r2SCAN gives C1 Mg1 N2 (P6₃/mmc) an electron mass (in the ab plane) of 1.2 m_e and an electron mass (along c) of 0.42 m_e.
r²SCAN + spin-orbit coupling gives Fr2 Pd1 S2 (Immm) a valence spin splitting of 0.00 meV, a valence spin splitting coefficient α of 0.00 eV Å, a conduction spin splitting of 0.00 meV and a conduction spin splitting coefficient α of 0.00 eV Å.
r2SCAN gives O6 Sc3 Zr1 (P2₁/m) (absolute temperature 600 K) (remark: metallic, and in good metals electrons carry most of the heat; the lattice part leaves out scattering by electrons, so may be too high) a lattice thermal conductivity of 4.7 W/(m K), an isotopically pure lattice thermal conductivity of 4.7 W/(m K), a lattice thermal conductivity in 100 nm grains of 4.0 W/(m K), a lattice thermal diffusivity of 1.3 mm²/s, an isochoric heat capacity of 3.49 MJ/(m³ K) and a heat capacity weighted anharmonic linewidth percent of frequency of 2.7.
r2SCAN predicts that La3 Rh1 Sr1 (P6₃/mmc) has a formation energy of -0.30 eV/atom.
r²SCAN+U gives B4 Bi1 Mn3 O12 (C2) (absolute temperature 600 K) a lattice thermal conductivity of 2.5 W/(m K), an isotopically pure lattice thermal conductivity of 2.5 W/(m K), a lattice thermal conductivity in 100 nm grains of 2.3 W/(m K), a lattice thermal diffusivity of 0.73 mm²/s, an isochoric heat capacity of 3.43 MJ/(m³ K) and a heat capacity weighted anharmonic linewidth percent of frequency of 3.8.
r2SCAN gives Pt1 Si2 V2 (P4/mbm) a states at Fermi level with spin-orbit coupling of 0.15 per eV per atom and a cohesive energy with spin-orbit coupling of 5.37 eV/atom.
r²SCAN+rVV10 gives single-layer SnS in contact with ZrSiTe a unrelaxed work of separation of 0.327 J/m², a spacing of 3.341 Å, a work function of the contact of 4.884 eV and a change of vacuum level on adding the sheet of -0.098 eV.
r2SCAN predicts that Ca1 Mg9 Y2 (R3̄m) has a mean Bader basin volume (Ca) of 18.2 Å³, a mean Bader basin volume (Y) of 23.9 Å³ and a mean Bader basin volume (Mg) of 25.8 Å³.
r²SCAN + spin-orbit coupling predicts that electrons in NaNbO2 (P63/mmc) has a highest power factor over relaxation time (300 K) of 17 ×10¹⁰ W/(m K² s), a highest power factor over relaxation time (600 K) of 47 ×10¹⁰ W/(m K² s) and a highest power factor over relaxation time (900 K) of 76 ×10¹⁰ W/(m K² s).
r2SCAN predicts that Cu1 Hf1 Ir1 Zr1 (F4̄3m) has a states at the Fermi level per eV per atom of its element (Hf 5d) of 0.80, a states at the Fermi level per eV per atom of its element (Zr 4d) of 0.99, a states at the Fermi level per eV per atom of its element (Ir 5d) of 0.38 and a states at the Fermi level per eV per atom of its element (Cu 3d) of 0.16.
r²SCAN + spin-orbit coupling gives Co1 Nb1 Ni1 Rh1 (Pmmm) an orbital moments (spins along b, Ni) of 0.006 μB and an orbital moments (spins along b, Rh) of 0.008 μB.
r²SCAN+rVV10 gives C12H10CdN2O8 (P2/c) a field gradient Vzz (N) of 3.60 ×10²¹ V/m², a field gradient's asymmetry (N) of 0.27, a quadrupole coupling size (N) of 1.78 MHz, a highest NQR line (N) of 1.46 MHz, a field gradient Vzz (Cd) of 2.80 ×10²¹ V/m² and a field gradient's asymmetry (Cd) of 1.
HSE06 predicts that Cs3RbTlAl3S8 (P-1) has a calculated least direct gap of 2.69 eV and a calculated band gap with spin-orbit coupling of 2.67 eV.
r²SCAN+rVV10 predicts that ZrSiSe(001)/Lu₂O₃(100) (remark: this method failed a lab check: work of separation) has a work of separation of 1.17 J/m².
r2SCAN gives Au5 Ir2 (C2/m) a density of 19.56 g/cm³, a mean distance to the nearest neighbour of 2.735 Å, a lattice constant a of 9.216 Å, a lattice constant b of 3.936 Å, a lattice constant c of 6.455 Å and a β of the conventional cell of 96.77 °.
r²SCAN shifted to the HSE06 gap predicts that N2 Pt1 Sr2 (I4/mmm) has a refractive index at long wavelengths of 2.84, an electronic permittivity of 8.08, a refractive index at 589 nm of 4.24, a birefringence at long wavelengths of 0.992 and a birefringence at 589 nm of 2.749.